r2SCAN predicts that TiNbW2N4 (space group Amm2) has a density of states within about 0.2 eV of the Fermi level of 0.274 states/eV per atom.
HSE06 gives C15 LaOs2 a density of states within about 0.2 eV of the Fermi level of 0.780 states/eV per atom.
PBEsol predicts that PdCu2Sn4 (space group R-3m, #166) has a density of states within about 0.2 eV of the Fermi level of 0.368 states/eV per atom, a shear modulus (Hill average) of 31.44 GPa, a Young's modulus (Hill average) of 84.49 GPa, an elastic constant C11 of 125.5 GPa, an elastic constant C12 of 80.89 GPa and an elastic constant C13 of 63.50 GPa.
MS-PBEl gives MoCl3 (space group Pm-3m, #221) a density of states within about 0.2 eV of the Fermi level of 1.186 states/eV per atom and a mean Fermi velocity of 3.471 10⁵ m/s.
WC gives YRu2Cd3 (space group P6/mmm) a density of states within about 0.2 eV of the Fermi level of 1.044 states/eV per atom.
optB88-vdW predicts that Mg6AgSn (space group P4/mmm, #123) (remark: doubtful) has a density of states within about 0.2 eV of the Fermi level of 0.360 states/eV per atom.
LDA predicts that Sc4Se (space group Cmce, #64) has a density of states within about 0.2 eV of the Fermi level of 1.449 states/eV per atom.
rMS-RPBEl gives Sc2S (space group P-3m1, #164) a density of states within about 0.2 eV of the Fermi level of 1.044 states/eV per atom and a mean Fermi velocity of 2.354 10⁵ m/s.
MS-B86bl predicts that Mg3Lu4Al (space group P4/mmm, #123) (constrained to the Mg3Sc4Al lattice) has a density of states within about 0.2 eV of the Fermi level of 0.750 states/eV per atom.
OFR2 gives VCu3 (space group Fm-3m, #225) a density of states within about 0.2 eV of the Fermi level of 0.555 states/eV per atom and a mean Fermi velocity of 2.909 10⁵ m/s.
r2SCAN predicts that La2Au2CuPt3 (space group Cm, #8) (+2.4% (001) biaxial strain) (remark: doubtful) has a density of states within about 0.2 eV of the Fermi level of 0.298 states/eV per atom and an energy relative to the unstrained cell of 8.925 meV/atom.
GAM gives TiAlBr6 (space group R-3, #148) a density of states within about 0.2 eV of the Fermi level of 0.628 states/eV per atom, a spin polarisation near the Fermi level of 100 % and a largest spin moment on one atom of 0.990 μB.
r2SCAN gives Hf2PbC (space group P63/mmc, #194) (+1.5% (0001) biaxial strain) a density of states within about 0.2 eV of the Fermi level of 0.371 states/eV per atom, an energy relative to the unstrained cell of 7.408 meV/atom and a mean in-plane stress, positive in tension of 4.329 GPa.
PBEsol gives the (001) surface of Hf2Au3 (space group P4/nmm) (14.9 Å film) a density of states within about 0.2 eV of the Fermi level of 1.089 states/eV per atom.
MS-B86bl predicts that the (110) surface of HfMoN (space group P4/nmm) (9.0 Å film) has a density of states within about 0.2 eV of the Fermi level of 0.341 states/eV per atom.
optPBE-vdW predicts that Zr3NbC2N2 (space group R-3m) has a density of states within about 0.2 eV of the Fermi level of 0.320 states/eV per atom.